DFT results

Task: estimate the r²SCAN+rVV10 result for BaSrMgAsP (space group Cmc2₁).
Answer: Psp 9.8 μC/cm2, upper bound on the polarization switching barrier 80.2 meV atom⁻¹, potential-well depth of the polar phase (upper limit) 80.2 meV atom⁻¹, upper bound on the ideal switching field 80.9 MV/cm and nonpolar reference energy per atom above the polar state 80.2 meV atom⁻¹

Task: estimate the r²SCAN+U+rVV10 result for TlNpVBr₆ (space group P3̄1c).
Answer: computed band gap 1.90 eV

Task: estimate the HSE06 result for La₄SnBi₂Te (space group I4̄m2).
Answer: bandgap calculated with spin–orbit coupling (SOC) 0.00 eV

Q: What does r2SCAN give for MnAu4Zn3 (space group P4/mmm)?
A: The Mn local moment is 4.19 μ_B.

Task: estimate the HSE06 result for Mg₃CrHf₂N₆ (space group C2/m).
Answer: computed band gap 0.49 eV

Task: estimate the r²SCAN+U+rVV10 result for TlVSbI₆ (space group P312).
Answer: effective mass of electrons 0.78 m_e

Task: estimate the r2SCAN result for SrLaPt₂Zn₂ (space group P3̄m1) (remark: metallic, and in good metals electrons carry most of the heat).
Answer: ratio of bulk to shear moduli (K/G) 6.44, speed of longitudinal sound waves 3.09 km/s, shear sound velocity 1.11 km/s, average speed of sound 1.26 km/s, characteristic Debye temperature Θ 132 K and minimum lattice thermal conductivity κ_min 0.36 W/(m·K)

Task: estimate the r2SCAN result for HfFe6P4 (space group P-6m2).
Answer: compression modulus 158 GPa

Task: estimate the PBEsol result for PbMn₂O₆ (112̄0) (space group P3̄1m) (7.4 Å film) (remark: not the ground state).
Answer: average DOS within approximately ±0.2 eV of the Fermi level 0.264 states/eV per atom, spin polarisation in the vicinity of the Fermi level 35.38 % and largest on-site spin moment 2.396 μ_B

Task: estimate the r²SCAN+U result for SrLa₂CoO₆ (space group Pna2₁).
Answer: computed band gap 1.64 eV

Task: estimate the r2SCAN result for the (100) surface of Ba3TiTa4O15 (space group Pc).
Answer: surface formation energy 0.99 J/m^2

Task: estimate the r2SCAN result for AgCdAlTe₃ (2 0 1) (space group C222).
Answer: surface formation energy 0.33 J/m^2

Q: What does r²SCAN+rVV10 give for CaLa₅Te₈ (space group I4̄)?
A: The elastic stiffness C11 is 100 GPa, the elastic stiffness C12 is 29.1 GPa, the elastic stiffness C13 is 29.2 GPa, the elastic stiffness C33 is 97.4 GPa, the elastic stiffness C44 is 20.9 GPa and the elastic stiffness C66 is 22.8 GPa.

Q: What does r²SCAN+rVV10 give for C2/m TaSb2(20-1) on I41/amd YSi2(001)?
A: The work per unit area to separate the interface into two free surfaces is 1.18 J/m^2, the d_min (film–substrate) is 2.56 Å and the V_CPD is 0.40 eV.

Q: What does LDA give for V₄Rh₅ (1 1 0) (space group I4/mmm) (11.3 Å film)?
A: The net magnetization is 0.34 μB/atom.

Q: What does PBEsol+DMFT give for Ta₂WVSe₈ (space group P3m1) (on the lattice of Ta2WVS8)?
A: The largest paramagnetic-state d-shell local moment at long times is 0.533 μ_B, the instantaneous d-shell moment (maximum over sites) is 1.867 μ_B and the QP mass enhancement is 1.186.

Q: What does r²SCAN+rVV10 give for RaNbO₃ (0 1 0) (space group Cmcm)?
A: The surface formation energy is 0.45 J/m^2.

Q: What does r2SCAN give for ordered W₀.₅Mo₀.₅B (space group Pmc2₁)?
A: The average net Bader charge per W atom is 0.83 e, the average net Bader charge per Mo atom is 0.76 e and the average net Bader charge per B atom is -0.80 e.

Q: What does r²SCAN+rVV10 give for Rb₂Ag₂SnCl₆ (space group C2/m)?
A: The effective mass of electrons is 0.59 m_e.

Task: estimate the PBE0 result for a Hf dopant on a La site paired with a vacant La site in A-La₂O₃ (remark: the host may rearrange around v_La(0)).
Answer: complex binding energy for Hf_La• + Va_La× -> (Hf_La–Va_La)• (positive if bound) 0.55 eV

Task: estimate the r²SCAN+rVV10 result for ordered Sn₀.₁₂₅Ge₀.₈₇₅Te (space group R3m) (at 300 K).
Answer: a-axis phonon thermal conductivity κph 2.6 W/(m·K), κph ∥ b 2.6 W/(m·K) and c-axis phonon thermal conductivity kph 1.8 W/(m·K)

Task: estimate the r2SCAN result for Ta₃VS₆ (space group P6₃22).
Answer: logarithmic volume derivative of the magnetic moment 1.10 and bulk modulus 99.9 GPa

Q: What does HSE06+SOC give for the GaAsP (P content 18.75%)–GaAsP (P content 56.25%) heterointerface (substrate: GaAs(110))?
A: The barrier height for electrons going from the first layer to the second layer is 0.109 eV, the barrier height for holes going from the first layer to the second layer is 0.122 eV, the computed energy gap of the first layer is 1.433 eV and the computed energy gap of the second layer is 1.664 eV.

Q: What does r2SCAN give for ordered Ga₀.₁₂₅Al₀.₈₇₅N (space group Cm)?
A: The directionally averaged linear thermal expansion coefficient αL at 200 K is 1.7 ppm/K, the directionally averaged linear thermal expansion coefficient αL at 300 K is 3.1 ppm/K, the directionally averaged linear thermal expansion coefficient αL at 400 K is 4.1 ppm/K, the directionally averaged linear thermal expansion coefficient αL at 500 K is 4.7 ppm/K, the directionally averaged linear thermal expansion coefficient αL at 700 K is 5.3 ppm/K and the directionally averaged linear thermal expansion coefficient αL at 1000 K is 5.7 ppm/K.